DFT results

Task: estimate the DFT-r2SCAN result for Nb4GeC2 [Cmcm].
Answer: resistivity times mean free path along worst axis 23.1 ×10⁻¹⁶ Ω m²

Task: estimate the r2SCAN+D3(BJ)-ATM result for Al5PAs3Sb [R3m].
Answer: hole mass (harmonic mean over directions) 0.295 m_e

Q: What does DFT-PBEsol give for ordered Sn0.25Ge0.75S2 [P-4]?
A: The hole mass (harmonic mean over directions) is 0.587 m_e, the shear modulus (Hill average) is 11.97 GPa, the Young's modulus (Hill average) is 29.63 GPa, the elastic constant C11 is 35.46 GPa and the elastic constant C12 is -0.56 GPa.

Task: estimate the DFT-r2SCAN result for Y2NiPdC [P4/mmm].
Answer: mean Bader basin volume (Y) 15.1 Å³, mean Bader basin volume (Ni) 16.4 Å³, mean Bader basin volume (Pd) 28.8 Å³ and mean Bader basin volume (C) 13.3 Å³